Mg5HgS2Se2Te2 [P1]
functional: HSE
unit cell volume: 332.5 Å³
number of formula units Z: 1
volume per atom: 27.71 Å³

Rb2LiRhF6 [Fm-3m, No. 225]
functional: r²SCAN
cell volume V (40 atoms): 554.5 Å³